First-principles data

Sn3PbO4 (Cm) by LDA -> unit-cell volume (Z = 2) 266.3 Å³, volume per atom 16.65 Å³
CoPtAl$_2$ (P2/m, No. 10) by PBEsol -> cell volume V (12 atoms) 153.8 Å³
CuGaOS (P3m1, No. 156) by MACE-MPA-0 (machine-learned potential) -> unit cell volume (Z = 1) 62.01 Å³
LiSr3AlSb2Se2 (P21/c) by r²SCAN -> cell volume V (Z = 4) 1057 Å³
MgCuGa (Cmcm, No. 63) by r²SCAN -> unit-cell volume 365.3 Å³, number of atoms in the cell 24, volume per atom 15.22 Å³
Na$_2$TeI$_6$ (Fddd, No. 70) by r2SCAN+rVV10 -> cell volume 2817 Å³, number of formula units Z 8
KZn2As2 (P-3m1) by r2SCAN+rVV10 -> cell volume V (Z = 1) 115.0 Å³, volume per atom 23.00 Å³
Eu$_2$SnO$_4$ (P4$_2$/ncm, No. 138) by PBE+U -> conventional cell volume (Z = 4) 431.8 Å³, volume per atom 15.42 Å³
TlAsO$_4$ (I4$_1$/amd, No. 141) by r2SCAN+rVV10 -> unit cell volume (24 atoms) 311.8 Å³, volume per atom 12.99 Å³
ZrTa$_3$C$_4$ (Pm$\bar{3}$m, No. 221) by PBE -> conventional cell volume 92.87 Å³, number of atoms in the cell 8
KSbS$_2$ (C2/c, No. 15) by r2SCAN+rVV10 -> conventional cell volume 458.2 Å³, number of atoms in the cell 16
Cs3Ag2Cl2Br3 (I4/mmm) by r²SCAN -> unit cell volume (Z = 2) 748.5 Å³
CaAsSe$_3$ (P1, No. 1) by r2SCAN+rVV10 -> unit-cell volume (10 atoms) 263.0 Å³
SrLaN$_4$ (P4/mmm, No. 123) by r²SCAN -> volume of the conventional unit cell 88.74 Å³, number of atoms in the cell 6
AlOCl (Pmmn, No. 59) by HSEsol -> cell volume V 93.66 Å³, number of atoms in the cell 6
CaSn(CO$_3$)$_2$ (R$\bar{3}$, No. 148) by r²SCAN -> conventional cell volume (hexagonal axes, 30 atoms) 394.8 Å³, volume per atom 13.16 Å³
Hf$_2$NbTa$_2$C$_5$ (Imm2, No. 44) by r²SCAN -> conventional cell volume 232.7 Å³, number of atoms in the cell 20, volume per atom 11.63 Å³
BaRh$_2$B$_2$ (I4/mmm, No. 139) by PET-OMat-S (machine-learned potential) -> cell volume V (10 atoms) 178.6 Å³
AuPSe$_4$ (P$\bar{1}$, No. 2) by LDA -> unit cell volume (Z = 2) 315.7 Å³
TlCo4NbO7 (P63mc) by r2SCAN+U -> volume of the unit cell (26 atoms) 329.4 Å³, volume per atom 12.67 Å³
TaNb$_5$S$_6$ (P$\bar{3}$1m, No. 162) by r²SCAN -> unit cell volume (Z = 1) 186.5 Å³, volume per atom 15.54 Å³
Ti$_3$NbN$_4$ (Pm$\bar{3}$m, No. 221) by r²SCAN -> conventional cell volume 79.69 Å³, number of formula units Z 1
NbSTe (P$\bar{3}$m1, No. 164) by PBE+D3(BJ) -> unit-cell volume 258.7 Å³, number of atoms in the cell 12, volume per atom 21.56 Å³
Ga$_2$TeSe (P$\bar{6}$m2, No. 187) by SCAN+rVV10 -> conventional cell volume (16 atoms) 443.2 Å³